DFT results

1. Gd3GaC (Pm-3m): DFT-HSE06 lowest optical phonon at the zone centre (negative if imaginary) 63.20 cm⁻¹
2. Ba2Ca2As2O (I4/mmm): DFT (LDA) hole mass (harmonic mean over directions) 0.213 m_e
3. cubic TiRuIrIn (F-43m): DFT-r2SCAN absorption of a small sphere in water (400 to 700 nm) 6.6 μm²/μm³, absorption of a small sphere in water (700 to 1350 nm) 1.9 μm²/μm³
4. CaGeO3 (P-1), interstitial H, in the growth that favours it most: r2SCAN with HSE06 band edges formation energy with Fermi level at valence band top (charge +1) -2.46 eV, formation energy with Fermi level at valence band top (charge -1) 5.72 eV
5. orthorhombic Tl2Ca3O6 (Pbam): DFT-r2SCAN energy of formation -2.13 eV per atom
6. rhombohedral PdCoO2(0001)/orthorhombic Al4CO4(110) stack: r2SCAN+rVV10 (remark: this method failed a lab check: work of separation) work of separation 2.45 J/m²
7. monoclinic NaTl2InCl6 (P21/c): r2SCAN+rVV10 energy above hull 0.0 meV/atom, cohesive energy 3.17 eV/atom, density 4.71 g/cm³, formation energy with spin-orbit coupling -1.494 eV/atom
8. hexagonal BaSi2 (P6/mmm), Pd_Si, 1 out of 24: DFT-r2SCAN lattice constant a 4.120 Å, lattice constant c 5.140 Å, mean distance from the doped site to its 3 nearest neighbours 2.375 Å, change in volume per atom 0.831 %